First-principles data

Crystal & Space group & System & Functional & Calculated band gap [eV] & observed \\
\hline
BaTiO3 & Amm2 & +2.25% shear strain between [001] and [010] & DFT-r2SCAN & 2.55 & BaTiO3 (P4mm): band gap = 3.3 eV (n-type) \\
LiSO$_{3}$F & C2/m, monoclinic & - & DFT-HSE06 & 8.20 & - \\
K$_{2}$Au$_{2}$SnS$_{4}$ & P-1, triclinic & - & r²SCANh & 2.73 & band gap = 2.75 eV (triclinic) \\
Tl$_{2}$Cu(SO$_{4}$)$_{2}$·6H$_{2}$O & P2$_{1}$/c, monoclinic & - & DFT-HSE06 & 4.33 & - \\